Simulation summary

[LDA] Nb6GaGe (Pm-3): unit cell volume = 130.2 Å³, number of atoms in the cell = 8, volume per atom = 16.28 Å³
[HSE06] ordered BaMg2Te2.5S0.5 (C2): cell volume V = 753.0 Å³, number of atoms in the cell = 24
[r2SCAN+rVV10] V3Te2Se (Cmcm): unit cell volume = 507.1 Å³, number of atoms in the cell = 24
[vdW-DF-cx] Lu2TlTe6 (I4/mmm): cell volume = 543.4 Å³, number of formula units Z = 2, volume per atom = 30.19 Å³
[MACE-MPA-0+D3(BJ) (machine-learned potential)] SnO2 (P3221): volume of the conventional unit cell (9 atoms) = 142.3 Å³, volume per atom = 15.81 Å³
[r2SCAN] ZrSnSe3 (R3m): conventional cell volume (hexagonal axes, Z = 3) = 454.4 Å³, volume per atom = 30.29 Å³
[PBEsol] Ti2Hf2Ge3 (C2/m): unit cell volume = 243.4 Å³, number of formula units Z = 2
[r2SCAN] La3Ag4Si2 (C2/m): conventional cell volume (18 atoms) = 434.7 Å³, volume per atom = 24.15 Å³
[vdW-DF3-opt1] L11 AgPt (R-3m): cell volume V (hexagonal axes, 6 atoms) = 94.79 Å³
[vdW-DF-cx] Ge2OF2 (C2/m): cell volume (Z = 4) = 311.2 Å³
[SCAN] YLiS2 (I4_1/amd): unit cell volume (Z = 4) = 327.9 Å³
[r2SCAN] La2Cu3Pd3Ni4 (Cmmm): unit cell volume (Z = 2) = 378.1 Å³
[HSE06+D3] AlHfAu2 (Fm-3m): unit cell volume (16 atoms) = 272.8 Å³
[PBE] NbO2 (C2/m): unit-cell volume = 330.3 Å³, number of formula units Z = 8
[PET-MAD-S 1.6 (machine-learned potential)] bct Si (I4/mmm): unit cell volume (8 atoms) = 170.7 Å³, volume per atom = 21.34 Å³
[r2SCAN] AuNi3La2Ge4 (P-4m2): conventional cell volume = 179.3 Å³, number of formula units Z = 1, volume per atom = 17.93 Å³